DFT results

According to r²SCAN, Na3Rh(NO2)6 in R-3m has a F_vib(50 K) of 95 meV/atom, a F_vib(100 K) of 93 meV/atom, a F_vib(200 K) of 82 meV/atom, a F_vib(298 K) of 64 meV/atom, a F_vib(600 K) of -22 meV/atom and a F_vib(1000 K) of -187 meV/atom.
At the r²SCAN+rVV10 level, Sr₂NI in R3̄m shows a F_vib(50 K) of 29 meV/atom, a F_vib(100 K) of 24 meV/atom, a F_vib(200 K) of 2 meV/atom, a F_vib(298 K) of -31 meV/atom, a F_vib(600 K) of -175 meV/atom and a F_vib(1000 K) of -425 meV/atom.
At the r²SCAN level, Cr₂Se₃ in P3̄1c shows a F_vib(50 K) of 33 meV/atom, a F_vib(100 K) of 29 meV/atom, a F_vib(200 K) of 12 meV/atom, a F_vib(298 K) of -16 meV/atom, a F_vib(600 K) of -144 meV/atom and a F_vib(1000 K) of -374 meV/atom.
At the r²SCAN+rVV10 level, Pd₂SnO₆ in C2/m shows a F_vib(50 K) of 76 meV/atom, a F_vib(100 K) of 74 meV/atom, a F_vib(200 K) of 67 meV/atom, a F_vib(298 K) of 54 meV/atom, a F_vib(600 K) of -20 meV/atom and a F_vib(1000 K) of -174 meV/atom.